Computed values

- La2AuAg3 (Pmm2): r2SCAN cell volume V 147.4 Å³, number of atoms in the cell 6, volume per atom 24.57 Å³
- VWCN (R3m): PW91 cell volume V (hexagonal axes, 12 atoms) 119.4 Å³, volume per atom 9.953 Å³
- Co3Ni4Ge4 (P3m1): LDA cell volume V 126.8 Å³, number of atoms in the cell 11
- beta-Zr2N2S: r2SCAN cell volume V (10 atoms) 145.8 Å³
- CaBi6V4O20 (P-1): HSE06 cell volume V 468.4 Å³, number of atoms in the cell 31, volume per atom 15.11 Å³
- NbGaO2 (R-3m): MACE-MPA-0 (machine-learned potential) cell volume V (hexagonal axes) 165.2 Å³, number of atoms in the cell 12, volume per atom 13.77 Å³
- GaInN2 (P4/nmm): r2SCAN cell volume V 89.20 Å³, number of formula units Z 2
- Pt2CuGa (P4/mmm): AM05 cell volume V 54.71 Å³, number of atoms in the cell 4
- Nb3Se4 (P63/m): r2SCAN cell volume V (Z = 2) 307.7 Å³
- δ-AuSn (P6_3/mmc): MACE-MPA-0 (machine-learned potential) cell volume V 95.39 Å³, number of atoms in the cell 4, volume per atom 23.85 Å³
- Cu2TlAlTe4 (I-42m): r²SCAN+D3(BJ)-ATM cell volume V (16 atoms) 463.1 Å³
- Cu2ZnZrSe3Te (Cm): SevenNet-l3i5 (machine-learned potential) cell volume V 378.2 Å³, number of formula units Z 2
- AuAlS2 (I-42d): SevenNet-l3i5 (machine-learned potential) cell volume V 346.0 Å³, number of atoms in the cell 16
- Si5Ge7P16 (P1): PET-OMAD-S (machine-learned potential) cell volume V 559.6 Å³, number of formula units Z 1, volume per atom 19.98 Å³
- K2PdBr4 (I4/mmm): rev-vdW-DF2 cell volume V 463.3 Å³, number of formula units Z 2
- AgMg2AlSe4 (I-42m): r²SCAN+rVV10 cell volume V 402.6 Å³, number of atoms in the cell 16, volume per atom 25.16 Å³
- Nd3Se4 (I-43d): r²SCAN+rVV10 cell volume V (28 atoms) 707.0 Å³
- NiSb4Te7 (P-3m1): r²SCAN+rVV10 cell volume V (Z = 1) 359.5 Å³
- Mg4Rh3Ni (R-3m): HSE06 cell volume V (hexagonal axes, 24 atoms) 346.5 Å³, volume per atom 14.44 Å³
- BC8 Sn: rev-vdW-DF2 cell volume V 544.1 Å³, number of atoms in the cell 16
- spinel Tm2CdS4: r²SCAN+D4 cell volume V (Z = 8) 1360 Å³, volume per atom 24.28 Å³
- LuCrB4 (Cmmm): r2SCAN cell volume V (Z = 4) 225.8 Å³
- KMnCl3 (P4/mbm): BLYP (remark: not the ground state) cell volume V (Z = 2) 261.4 Å³
- Ni2Rh3Cu (C2/c): r2SCAN cell volume V 301.7 Å³, number of formula units Z 4